Within r2SCAN, tetragonal CaGaN [P4/nmm] is found to have a conventional cell volume (Z = 2) of 95.17 Å³.